First-principles data

Within PET-OMAD-S (machine-learned potential), LiZnSn (F4̄3m, no. 216) is found to have a conventional cell volume (12 atoms) of 222.7 Å³.
Within DFT-PBE, cadmium tin phosphide chalcopyrite is found to have a conventional cell volume (16 atoms) of 425.5 Å³.
PrPt₃ (Pm3̄m, no. 221) was studied in DFT-r2SCAN, where its volume of the unit cell equals 73.76 Å³, its number of atoms in the cell equals 4 and its volume per atom equals 18.44 Å³.
Within MACE-MPA-0 (machine-learned potential), Pb2Sn2Se3Te (Cm) is found to have a cell volume V of 486.0 Å³, a number of atoms in the cell of 16 and a volume per atom of 30.37 Å³.